Computed values

ordered Hf₀.₇₅Ti₀.₂₅O₂ (I-42m) by CHGNet 0.3.0 (machine-learned potential) → cell volume 266.2 Å³, number of atoms in the cell 24, volume per atom 11.09 Å³
Pd₃Pt₃Al₈ (P2/m) by PBEsol → cell volume (Z = 1) 223.8 Å³, volume per atom 15.99 Å³
Ba3HfSnO7 (I4mm) by r²SCAN → volume of the conventional unit cell 374.6 Å³, number of atoms in the cell 24
BaSrI2Cl2 (R3m) by PBEsol → volume of the unit cell (hexagonal axes, 18 atoms) 663.4 Å³, volume per atom 36.86 Å³
tantalum phosphide (I4₁md) by WC → conventional cell volume (Z = 4) 124.4 Å³, volume per atom 15.55 Å³
ordered BaMo₀.₅W₀.₅O₃ (Fm-3m) by r²SCAN → conventional cell volume (40 atoms) 541.9 Å³
MgZrNi4 (F-43m) by r²SCAN → cell volume V 314.9 Å³, number of atoms in the cell 24
BaCu₂Si (Pmmn) by PBEsol → unit cell volume 164.8 Å³, number of formula units Z 2, volume per atom 20.60 Å³
Ta₂W₂Mo (I4mm) by PET-OMat-S (machine-learned potential) → cell volume 168.1 Å³, number of atoms in the cell 10
TaIrAuNi (I-4m2) by optB86b-vdW → conventional cell volume (8 atoms) 118.3 Å³
ordered AlP₀.₄As₀.₄Sb₀.₂ (R3m) by HSE06 → volume of the conventional unit cell (hexagonal axes) 692.9 Å³, number of atoms in the cell 30, volume per atom 23.10 Å³
RbCuNiF₆ (Imma) by r²SCAN → volume of the unit cell (36 atoms) 511.9 Å³, volume per atom 14.22 Å³
In₂GaP₂As (P3m1) by PBEsol+D3(BJ) → volume of the conventional unit cell (Z = 1) 142.8 Å³, volume per atom 23.81 Å³
Tl₂Ge₆S₇ (Cm) by vdW-DF3-opt2 → volume of the unit cell 663.3 Å³, number of formula units Z 2, volume per atom 22.11 Å³
Ge2Si (P21) by r²SCAN → volume of the unit cell 239.6 Å³, number of formula units Z 4
ordered CdS₀.₆Se₀.₂Te₀.₂ (R3m) by r²SCAN → volume of the unit cell (hexagonal axes) 670.4 Å³, number of atoms in the cell 30
K₂Ba₈O₈(O₂) (P1) by r2SCAN+rVV10 → volume of the unit cell (Z = 1) 421.8 Å³
Au₂ZrTiO₅ (P-1) by r2SCAN+U → cell volume V 263.2 Å³, number of formula units Z 2
Mg₃Pd₄Au (Pmmm) by r²SCAN → conventional cell volume 126.1 Å³, number of atoms in the cell 8, volume per atom 15.76 Å³
Nb2SbAu9 (P-3m1) by r2SCAN+D3(BJ)-ATM → volume of the conventional unit cell 219.5 Å³, number of formula units Z 1
Re20Zn3Al7 (P4/mmm) by r²SCAN → cell volume 426.6 Å³, number of atoms in the cell 30
Cu₃Ga₂Sb₃ (P3) by r2SCAN+rVV10 → unit cell volume 1742 Å³, number of formula units Z 10
ZrRuCoAl (Imm2) by r2SCAN+rVV10 → unit cell volume 115.4 Å³, number of atoms in the cell 8
Mn3Cr2O8 (P1) by r²SCAN → conventional cell volume 127.5 Å³, number of atoms in the cell 13, volume per atom 9.810 Å³
V₂Si₂O₉ (Cm) by r²SCAN → volume of the conventional unit cell 485.7 Å³, number of formula units Z 2
Mg₇Zn₃O₁₀ (Pmmn) by HSE06 → cell volume 376.8 Å³, number of formula units Z 2
P₃O₆N (P-62c) by r²SCAN → unit cell volume 226.8 Å³, number of atoms in the cell 20, volume per atom 11.34 Å³
MgCd₂S₂Te (P3m1) by LDA → volume of the unit cell 155.9 Å³, number of atoms in the cell 6
GdAl₂₃Si₆O₄₈ (Pm) by PBE0 → cell volume 746.5 Å³, number of atoms in the cell 78
InBNAs (R3m) by LDA → unit cell volume (hexagonal axes, Z = 3) 172.3 Å³
IrCo₂Al (Immm) by PBEsol → volume of the unit cell (8 atoms) 96.66 Å³
Si₄GeSn₃ (Cmm2) by PET-OMAD-S (machine-learned potential) → conventional cell volume 404.2 Å³, number of formula units Z 2